| formula | symmetry | case | method | result |
|---|---|---|---|---|
| Fe2Pd3Au | P4/mmm | - | r²SCAN | saturation magnetisation μ_0M_s 0.97 T; P(EF) -65 % |
| K2Ge(IO3)6 | R-3 | self-trapped hole | r²SCAN | energy gain upon self-trapping 0.50 eV; energy level above the valence band maximum 2.01 eV; lattice distortion energy 1.51 eV |
| TiMoN2 | P-6m2 | no spin | r²SCANh | atomic volume 10 Å³/atom |
| Pd7PtAg4 | P-1, No. 2 | - | r²SCAN | atomic volume 16 Å³/atom |